Simulation summary

r²SCAN+rVV10 predicts that C10H12CuN6S2 in P21/c has a S quadrupolar coupling magnitude of 33.9 MHz and a frequency of the uppermost S NQR line of 16.9 MHz.